DFT results

At the DFT-r2SCAN level, CrAu6Al2 (Fmmm) shows a largest sphere-integrated spin magnetisation of 3.56 Bohr magnetons.
At the r²SCAN+U level, Ag₃NiF₇ (C2/m) shows a largest sphere-integrated spin magnetisation of 1.68 Bohr magnetons.
At the DFT-r2SCAN level, Nb₂MoMn (Pmma) shows a largest sphere-integrated spin magnetisation of 2.57 Bohr magnetons.
At the DFT-r2SCAN level, Mg₂ScTi₃S₈ (R3̄m) shows a largest sphere-integrated spin magnetisation of 0.79 Bohr magnetons.
At the DFT-r2SCAN level, V₅Cr₄Zn (P4/mmm) shows a largest sphere-integrated spin magnetisation of 1.74 Bohr magnetons.
At the DFT-r2SCAN level, LaPuCd2Sb2O2 (P4mm) shows a largest sphere-integrated spin magnetisation of 4.42 Bohr magnetons.
According to DFT-r2SCAN, Sc₂Fe₆Ge₃ (P6̄2m) has a largest sphere-integrated spin magnetisation of 2.66 Bohr magnetons.
According to DFT-r2SCAN, CeNi12B6 (Cmc21) has a largest sphere-integrated spin magnetisation of 0.85 Bohr magnetons and a stabilization energy of the best altermagnetic state over the best competing magnetic state of -1.9 meV per magnetic atom.
At the r²SCAN+U+rVV10 level, α-MnC₂O₄·2H₂O shows a largest sphere-integrated spin magnetisation of 4.28 Bohr magnetons.
At the r²SCAN+U level, PuBO₃ (P2₁/m) shows a largest sphere-integrated spin magnetisation of 4.45 Bohr magnetons.
At the r²SCAN+rVV10 level, Cs7Co4Se8 (C2/c) shows a largest sphere-integrated spin magnetisation of 2.40 Bohr magnetons and a stabilization energy of the best altermagnetic state over the best competing magnetic state of -6.2 meV per magnetic atom.
According to DFT-r2SCAN, V₅Rh₄Ir (P4/mmm) has a largest sphere-integrated spin magnetisation of 0.80 Bohr magnetons.
At the DFT-r2SCAN level, ScOsO₄ (P2₁/c) shows a largest sphere-integrated spin magnetisation of 1.18 Bohr magnetons and a stabilization energy of the best altermagnetic state over the best competing magnetic state of -13 meV per magnetic atom.
At the r²SCAN+rVV10 level, Ce₄Te₃S₄ (C2/m) shows a largest sphere-integrated spin magnetisation of 1.00 Bohr magnetons and a stabilization energy of the best altermagnetic state over the best competing magnetic state of -0.8 meV per magnetic atom.
According to r²SCAN+U+rVV10, MnGa2I6Cl2 (C2/m) has a largest sphere-integrated spin magnetisation of 4.51 Bohr magnetons.
According to r²SCAN+U+rVV10, RbMnICl2 (P21/m) has a largest sphere-integrated spin magnetisation of 4.32 Bohr magnetons.
At the DFT-r2SCAN level, LaCoPdGe₂ (I4̄m2) shows a largest sphere-integrated spin magnetisation of 1.68 Bohr magnetons.
At the DFT-r2SCAN level, Mg₂Fe₃Sb (R3̄m) shows a largest sphere-integrated spin magnetisation of 2.69 Bohr magnetons.
According to r²SCAN+U, Y₅Co₂O₁₂ (P1) has a largest sphere-integrated spin magnetisation of 1.50 Bohr magnetons.
At the r²SCAN+U level, alpha-iron orthosilicate shows a largest sphere-integrated spin magnetisation of 3.49 Bohr magnetons, an average spin splitting in the highest 1 eV of occupied states of 0.004 eV, an avg. spin splitting (CBM to CBM + 1 eV) of 0.008 eV and a stabilization energy of the best altermagnetic state over the best competing magnetic state of 1.4 meV per magnetic atom. As measured, it has an ordered moment of 3.88 μB (fayalite, for Fe, 10 K, M1 site, canted, neutron diffraction).
At the DFT-r2SCAN level, LaFeSi₂ (Cmcm) shows a largest sphere-integrated spin magnetisation of 2.28 Bohr magnetons.
At the r²SCAN+U level, Na₅MnO₄ (Pmn2₁) shows a largest sphere-integrated spin magnetisation of 3.18 Bohr magnetons and a stabilization energy of the best altermagnetic state over the best competing magnetic state of -1.9 meV per magnetic atom.
According to DFT-r2SCAN, V₂CrGa (P4₂/mmc) has a largest sphere-integrated spin magnetisation of 2.66 Bohr magnetons.
At the r²SCAN+U level, Sc₂HfVO₆ (R3) shows a largest sphere-integrated spin magnetisation of 2.21 Bohr magnetons.
At the DFT-r2SCAN level, gadolinium zirconate (C2/m) shows a largest sphere-integrated spin magnetisation of 6.84 Bohr magnetons.
According to DFT-r2SCAN, YFe₅P₃ (Pnma) has a largest sphere-integrated spin magnetisation of 2.91 Bohr magnetons, an average spin splitting in the highest 1 eV of occupied states of 0.019 eV, an avg. spin splitting (CBM to CBM + 1 eV) of 0.012 eV, a maximum spin polarisation of the current of 6 % and a stabilization energy of the best altermagnetic state over the best competing magnetic state of 11 meV per magnetic atom.
According to DFT-r2SCAN, V₂MoPt₈ (C2/m) has a largest sphere-integrated spin magnetisation of 1.29 Bohr magnetons.
At the DFT-r2SCAN level, MgFe₆Ga₆ (Immm) shows a largest sphere-integrated spin magnetisation of 2.44 Bohr magnetons and a stabilization energy of the best altermagnetic state over the best competing magnetic state of -106 meV per magnetic atom.
At the r²SCAN+rVV10 level, NpSe₂Cl₂ (C2/m) shows a largest sphere-integrated spin magnetisation of 3.16 Bohr magnetons.
At the DFT-r2SCAN level, Ce₈TiS₁₇ (C2/m) shows a largest sphere-integrated spin magnetisation of 0.59 Bohr magnetons, an average spin splitting in the highest 1 eV of occupied states of 0.005 eV, an avg. spin splitting (CBM to CBM + 1 eV) of 0.005 eV and a stabilization energy of the best altermagnetic state over the best competing magnetic state of -0.6 meV per magnetic atom.
According to DFT-r2SCAN, CuMn₃Sn₂S₈ (R3m) has a largest sphere-integrated spin magnetisation of 4.06 Bohr magnetons.
According to DFT-r2SCAN, MnAl₂ (Cmmm) has a largest sphere-integrated spin magnetisation of 3.15 Bohr magnetons.